Computed values

| Crystal | Space group | Functional | Result |
|---|---|---|---|
| SrCaBi | I4/mmm | SevenNet-0 (machine-learned potential) | cell volume V 444.7 Å³; number of atoms in the cell 12 |
| trigonal InGaSe2 | P-3m1 | PBE+D3(BJ) | cell volume V 215.4 Å³; number of formula units Z 2 |
| monoclinic TaNbO5 | P2/m | DFT (PBEsol) | volume of the conventional unit cell (14 atoms) 242.2 Å³ |
| tetragonal MnCoNiAs | P4/nmm | r2SCAN meta-GGA | cell volume (8 atoms) 97.44 Å³ |
| rhombohedral In5Ga2NSb6 | R3m | DFT (PBEsol) | cell volume (hexagonal axes, Z = 3) 1262 Å³ |
| Au3ScO6 | C2/m | r2SCAN meta-GGA | volume of the conventional unit cell (Z = 2) 271.4 Å³ |
| cubic Ca4PoTe3 | Pm-3m | r2SCAN meta-GGA | unit cell volume (Z = 1) 264.6 Å³ |
| monoclinic Pt2AgAu | P2/m | MS-PBEl | volume of the conventional unit cell 63.08 Å³; number of formula units Z 1 |